{"formula": "CdPb3SeTe3", "sg": "Amm2, #38", "xc": "r²SCAN", "cell volume V (Z = 2) [Å³]": 516.2}
{"formula": "Ba5Cd2Sb4O2", "sg": "C2/m", "xc": "r2SCAN+rVV10", "cell volume V (26 atoms) [Å³]": 768.0}